Calculated properties

cubic ZnFe₂O₄(110)/rhombohedral double perovskite Ba₂BiSbO₆(112̄0) | r²SCAN+rVV10 | interfacial work of separation 2.00 J/m^2 | shortest distance across the interface 1.97 Å | interfacial dipole energy 0.847 eV
tetragonal K₃NpO₂F₅ (#88) | hybrid DFT (HSE06) | computed lowest direct bandgap 3.99 eV
monoclinic titanium oxide (TiO) (#8) | r²SCAN+U | magnetic moment per atom 0.2 μ_B/atom
SrAu8Bi3 (R3m) | DFT (r2SCAN) | first-neighbor distance r(Au–Au) 2.83 Å | Au–Bi nearest-neighbor distance 3.20 Å | first-neighbor distance r(Bi–Bi) 3.30 Å | Sr–Au nearest-neighbor distance 3.31 Å
tetragonal intermetallic Ni₅Cu₂Zn (#139) | DFT (r2SCAN) | shear modulus G 75.2 GPa | Young's modulus E 200 GPa | Poisson's coefficient ν 0.33 | ρ 9.21 g cm⁻³ | bulk modulus 191 GPa | universal anisotropy index A^U 1.7
triclinic NbP₂S₆ (#1), evaluated at temperature T = 300 K | r²SCAN+rVV10 | phonon frequency below which 50% of the heat is carried for a grain size of 100 nm 53 1/cm | phonon frequency below which 90% of the heat is carried for a grain size of 100 nm 104 1/cm
Sr21Nd6O26 (I4/mmm), (001) surface | DFT (r2SCAN) | surface energy γ 0.4 J/m^2
trigonal cadmium mercury zinc selenide (Cd₂HgZn₃Se₆) (#156) | PET-OMat-S (machine-learned potential) | elastic stiffness constant C44 17.37 GPa | Voigt-Reuss-Hill Poisson ratio ν_VRH 0.319 | longitudinal wave speed cL in a polycrystal 3.619 km/s | transverse wave speed cT in a polycrystalline solid 1.865 km/s | Debye temperature from elastic constants 207.7 K